Computed values

| compound | symmetry | theory | remark | result |
|---|---|---|---|---|
| Y2PtSe4 | P42/n | r²SCAN+rVV10 | - | volume of the unit cell 688.8 Å³; number of atoms in the cell 28 |
| Ba2AgCuBi2 | P-6m2, no. 187 | MACE-MPA-0 (machine-learned potential) | - | volume of the unit cell 194.0 Å³; number of formula units Z 1; volume per atom 32.33 Å³ |
| Cs2ZnCl4 | I4/mmm | PET-OMat-S (machine-learned potential) | - | volume of the unit cell (Z = 2) 456.7 Å³ |
| Ti5Ru6As | Immm, no. 71 | DFT (r2SCAN) | - | volume of the unit cell 340.8 Å³; number of atoms in the cell 24 |
| MgHgS2 | P3m1 | DFT (r2SCAN) | - | volume of the unit cell 97.35 Å³; number of formula units Z 1 |
| Y4AsN2Se | P2/m, no. 10 | PET-MAD-S 1.6 (machine-learned potential) | - | volume of the unit cell 151.4 Å³; number of atoms in the cell 8; volume per atom 18.93 Å³ |
| ZrTiAg8 | C2/m, no. 12 | DFT-PBEsol | doubtful: it relaxed to a cell whose proportions differ from the given one's by over 8% | volume of the unit cell (20 atoms) 339.6 Å³ |
| NiFe | Cccm, no. 66 | DFT-PBE | - | volume of the unit cell (16 atoms) 181.6 Å³ |
| YScCu2 | P4/mmm, no. 123 | DFT (r2SCAN) | - | volume of the unit cell (4 atoms) 75.47 Å³; volume per atom 18.87 Å³ |
| ScGaN2 | P-6m2 | PET-OMat-S (machine-learned potential) | - | volume of the unit cell 50.34 Å³; number of formula units Z 1 |
| Sn4Se3SC4N4F4 | Pm, no. 6 | optPBE-vdW | - | volume of the unit cell 425.2 Å³; number of atoms in the cell 20 |
| Ni2AgCuAl2 | Amm2, no. 38 | AM05 | - | volume of the unit cell (12 atoms) 179.1 Å³ |